{"formula": "tetragonal V3B4", "sg": "P42/nmc, #137", "xc": "r2SCAN meta-GGA", "cell volume (Z = 2) [Å³]": 117.9}
{"formula": "rhombohedral ordered Hf0.25Zr0.75O2", "sg": "R-3m, #166", "xc": "MACE-MPA-0+D3(BJ) (machine-learned potential)", "cell volume (hexagonal axes, 36 atoms) [Å³]": 400.4}
{"formula": "GaGeTe", "sg": "P-3m1", "xc": "r²SCAN+rVV10", "cell volume [Å³]": 165.8, "number of atoms in the cell": 6}
{"formula": "rhombohedral Tm2Ir3Cu", "sg": "R-3m, #166", "xc": "r2SCAN meta-GGA", "cell volume (hexagonal axes, 18 atoms) [Å³]": 304.0}
{"formula": "tetragonal BeCdSe2", "sg": "P-4m2, #115", "xc": "r2SCAN meta-GGA", "cell volume (4 atoms) [Å³]": 90.08}
{"formula": "Fe12ZnN4", "sg": "Im-3", "xc": "r2SCAN meta-GGA", "cell volume [Å³]": 370.3, "number of formula units Z": 2}
{"formula": "rhombohedral Y2ZnO4", "sg": "R3m, #160", "xc": "PET-OMat-S (machine-learned potential)", "cell volume (hexagonal axes, Z = 3) [Å³]": 309.7, "volume per atom [Å³]": 14.75}
{"formula": "orthorhombic Li3TaNb2O9", "sg": "Cmmm, #65", "xc": "GGA-PBEsol", "cell volume (30 atoms) [Å³]": 364.2}
{"formula": "Sr3AuPO2", "sg": "Pmm2", "xc": "r2SCAN meta-GGA", "cell volume [Å³]": 1450, "number of atoms in the cell": 70}
{"formula": "orthorhombic WMo2", "sg": "Fmmm, #69", "xc": "GGA-PBEsol", "cell volume [Å³]": 185.9, "number of formula units Z": 4}
{"formula": "orthorhombic AsNO", "sg": "I212121, #24", "xc": "PET-OMat-S (machine-learned potential)", "cell volume [Å³]": 187.8, "number of formula units Z": 4, "volume per atom [Å³]": 15.65}
{"formula": "La6SiPb2", "sg": "Amm2", "xc": "GGA-PBEsol", "cell volume [Å³]": 556.7, "number of atoms in the cell": 18, "volume per atom [Å³]": 30.93}